compound	symmetry	theory	mh* (Fröhlich model) [m0]	Fröhlich effective mass for electrons [m0]
gamma-manganese tetraphosphide	-	r2SCAN meta-GGA	1.5	2.5
CdCu2SiTeS3	Cm	r2SCAN meta-GGA	1.0	0.20
double perovskite ScSr2SbO6	P2_1/c	r2SCAN meta-GGA	3.0	0.64
Ga8As7P	F-43m	r2SCAN meta-GGA	0.37	0.063